DFT results

trigonal AgGa2Pd2Sc [P-3m1] by r2SCAN -> Pd–Ga nearest-neighbor distance 2.54 Å, Pd–Ag nearest-neighbor distance 2.89 Å, Sc–Ag nearest-neighbor distance 2.93 Å
orthorhombic Al2Ba3F12 [Pnnm] by r2SCAN -> mean phonon frequency ⟨ω⟩ for Ba atoms 99 cm⁻¹, mean phonon frequency ⟨ω⟩ for Al atoms 472 cm⁻¹, mean phonon frequency ⟨ω⟩ for F atoms 298 cm⁻¹
Rb2NaInF6 [Fm-3m] by r2SCAN -> Rb 4p electron count per atom (filled states) 6.0, centroid of the occupied Rb 4p PDOS (E_VBM = 0) -6.64 eV, In 5s electron count per atom (filled states) 0.4, centroid of the occupied In 5s PDOS (E_VBM = 0) -3.47 eV, In 5p electron count per atom (filled states) 0.6, centroid of the occupied In 5p PDOS (E_VBM = 0) -1.99 eV
tetragonal La3N6Nb2 [I4/mmm] by r2SCAN -> shear modulus μ 83 GPa, Young's modulus 213 GPa
monoclinic AsFeP [P2_1/c] by r2SCAN -> EFG Vzz (Fe) 10.3 ×10²¹ V/m², Fe-site field-gradient asymmetry parameter 0.95, EFG Vzz (As) -18.9 ×10²¹ V/m², As-site field-gradient asymmetry parameter 0.81, magnitude of e²qQ/h at the As site 142 MHz, highest ν_NQR(As) 78.3 MHz
Mg4FeSTe4 [I-4] by PBEsol -> heat of formation -0.66 eV atom⁻¹
Ti4V2Zn3C3 [C2/c] by r2SCAN -> V–C nearest-neighbor distance 1.99 Å, Ti–C nearest-neighbor distance 2.10 Å, shortest Zn–Zn bond length 2.61 Å
rhombohedral Au2PtSc4Zn (11-20) surface [R-3m], slab thickness = 4.7 Å by HSE06 -> calculated band gap 0.00 eV
tetragonal Au3Cd [I4/mmm], under uniaxial strain of +1% in the [110] direction by PBEsol -> calculated band gap 0.00 eV
cubic strontium peroxide [Pa-3] by PBEsol -> hole effective mass mh* harmonically averaged over directions 1.548 mₑ
hexagonal GaMn3Ti2 [P6_3/mmc] by r2SCAN -> density 6.26 g/cc, crystal binding energy relative to isolated atoms 3.88 eV atom⁻¹, density of states at the Fermi level 0.81 per eV per atom
tetragonal Mg3Pd2Pt [P4/mmm] by MACE-MPA-0 (machine-learned potential) (remark: doubtful: it relaxed to a cell whose proportions differ from the given one's by over 8%) -> heat of formation -0.78 eV atom⁻¹
1T-silicon ditelluride by r2SCAN+rVV10 -> plasma frequency 3.43 eV, root mean square (RMS) electron velocity on the Fermi surface 4.89 ×10⁵ m/s, figure of merit ρ0λ 23.3 ×10⁻¹⁶ Ω m², min. plasma freq. 1.66 eV, largest principal value of ωp 4.04 eV, resistivity × MFP along the best axis 17.0 ×10⁻¹⁶ Ω m²
Co0.5Fe0.5Si [P2_13], random alloy by r2SCAN -> alloy mixing energy E_mix -1.0 meV per atom, regular solution parameter Ω -0.008 eV per shared site, total spin moment per atom 0.00 Bohr magnetons per atom, density 6.62 g/cc, relative volume deviation from Vegard's law -0.2 %
Sr2MgTeO6 [C2/m], Mg on Sr's site by r2SCAN with HSE06 band edges -> no. of unpaired electrons for defect charge +1 1, no. of unpaired electrons for defect charge 0 0.00, no. of unpaired electrons for defect charge -2 0.00
monoclinic GeNiSe3 [C2/m], 600 K by r2SCAN+rVV10 -> force from third-order IFCs as % of that from second-order IFCs at classical thermal displacements 25, 4ph percentage of the scattering rate of heat-carrying modes 23, coherence contribution to lattice thermal conductivity in percent 3
cubic NbRu2Sc [Fm-3m] by r2SCAN -> bulk elastic modulus 208 GPa
K3La3CeS8 [R-3m] by HSE06 -> calculated smallest direct gap 2.74 eV, calculated energy gap including spin-orbit interaction 2.60 eV
SrP7 [P21/c] by r2SCAN -> EFG Vzz (Sr) 3.14 ×10²¹ V/m², Sr-site field-gradient asymmetry parameter 0.14, magnitude of e²qQ/h at the Sr site 23.1 MHz, highest ν_NQR(Sr) 3.85 MHz
triclinic Ba4O26Ti11 [P1] by r2SCAN+rVV10 -> density 4.69 g/cc, E_compound − E_competing phases 26 meV per atom, crystal binding energy relative to isolated atoms 6.77 eV atom⁻¹
LaMnO3 [Pnma] by r2SCAN -> shear modulus μ 71 GPa, Young's modulus 186 GPa
Na3Tm2BiTe6 [C2/m] by HSE06 (remark: 4f levels left out) -> calculated band gap 2.60 eV
film of hexagonal YCu5 (10-10) on tetragonal CaWO4 (101) by r2SCAN+rVV10 with HSE06 band edges (remark: this method failed a lab check: a barrier's change between two metals on one substrate) -> ΦBn 0.42 eV, ΦBp 5.16 eV
orthorhombic RuSc3Si3 [Pnma] by r2SCAN -> N(EF) 0.44 per eV per atom